First-principles data

Task: estimate the r2SCAN+rVV10 with HSE06 band edges result for a Fm-3m KI(110)/R32 Ga7Te10(01-12) stack, coincidence cell 2.
Answer: valence band offset Ev(film) − Ev(substrate) -1.26 eV and conduction band offset Ec(film) − Ec(substrate) 1.96 eV